First-principles data

DFT-r2SCAN run on ScCu2Ni2In [P-4m2] finished: unit cell volume = 166.8 Å³, number of formula units Z = 2
r²SCAN+rVV10 run on Sr2GaSnN [P21/m] finished: unit cell volume = 252.7 Å³, number of formula units Z = 2
PET-MAD-S 1.6 (machine-learned potential) run on V2PdAuS4 [P-3m1] finished: unit cell volume = 131.5 Å³, number of atoms in the cell = 8, volume per atom = 16.44 Å³
DFT-r2SCAN run on NaInTe [Cmcm] finished: unit cell volume (Z = 4) = 383.5 Å³, volume per atom = 31.96 Å³
GFN1-xTB (tight binding) run on indium phosphide (InP) finished: unit cell volume = 213.3 Å³, number of formula units Z = 4
PET-OMAD-S (machine-learned potential) run on Cu3CTe [Pmmm] finished: unit cell volume = 74.16 Å³, number of formula units Z = 1
DFT-HSE06 run on Mo3Ge [P4/mmm] finished: unit cell volume (4 atoms) = 60.12 Å³
DFT-PBEsol run on iron disilicide (FeSi2) [P42/mnm] finished: unit cell volume = 86.25 Å³, number of formula units Z = 2, volume per atom = 14.37 Å³
r²SCAN+rVV10 run on CoMnTe2 [P-4m2] finished: unit cell volume (Z = 1) = 101.5 Å³
DFT-r2SCAN run on Sc2ZrNiCu2Al3 [Amm2] finished: unit cell volume = 293.6 Å³, number of atoms in the cell = 18
DFT-PBE run on Y3MnCo [Pnnm] finished: unit cell volume = 468.2 Å³, number of atoms in the cell = 20
PET-MAD-S 1.6 (machine-learned potential) run on Mg5Ag6Al [Immm] finished: unit cell volume = 422.3 Å³, number of atoms in the cell = 24
r²SCAN+rVV10 run on Ni2CrTe3 [P63/mmc] finished: unit cell volume (Z = 2) = 237.2 Å³
DFT-r2SCAN run on Cs2SeN2 [R-3m] finished: unit cell volume (hexagonal axes) = 469.1 Å³, number of atoms in the cell = 15
DFT-PBE run on Hf4PtMg [C2/m] finished: unit cell volume (12 atoms) = 248.2 Å³
r²SCAN+rVV10 run on CaBi2 [Cmcm] finished: unit cell volume = 366.6 Å³, number of formula units Z = 4
r²SCAN+rVV10 run on RbSn2BrF4 [Fmm2] finished: unit cell volume = 681.0 Å³, number of formula units Z = 4
r²SCANh run on CsBi3Se5 [Pnma] finished: unit cell volume = 1194 Å³, number of atoms in the cell = 36
DFT-r2SCAN run on Sc2V4Al3C3 [C2/c] finished: unit cell volume = 637.0 Å³, number of atoms in the cell = 48
DFT-PBE run on GaAlAs2 [P3m1] finished: unit cell volume (4 atoms) = 94.64 Å³
DFT-r2SCAN run on HoTl3In4 [P4/mmm] finished: unit cell volume (16 atoms) = 428.3 Å³
MS2 run on CuBiBr4 [R-3m] finished: unit cell volume (hexagonal axes, 18 atoms) = 509.2 Å³
DFT-PBEsol run on WAs [I41md] finished: unit cell volume (Z = 4) = 128.3 Å³
PET-MAD-S 1.6+D3(BJ) (machine-learned potential) run on Mg2Cd4ZnSe7 [R3m] finished: unit cell volume (hexagonal axes) = 1122 Å³, number of atoms in the cell = 42